Conduction electrons in rock-salt NdN was studied in HSE06, where its Seebeck coefficient at 900 K and a carrier concentration of 1e+18 cm⁻³ equals -171 uV/K, its Seebeck coefficient at 900 K and a carrier concentration of 1e+19 cm⁻³ equals -318 uV/K and its Seebeck coefficient at 900 K and a carrier concentration of 1e+20 cm⁻³ equals -176 uV/K.

Holes in ZnSnSbP [Cc] was studied in HSE06 with spin–orbit coupling, where its Seebeck coefficient at 900 K and a carrier concentration of 1e+18 cm⁻³ equals 534 uV/K, its Seebeck coefficient at 900 K and a carrier concentration of 1e+19 cm⁻³ equals 364 uV/K, its Seebeck coefficient at 900 K and a carrier concentration of 1e+20 cm⁻³ equals 197 uV/K and its Seebeck coefficient at 900 K and a carrier concentration of 1e+21 cm⁻³ equals 89 uV/K.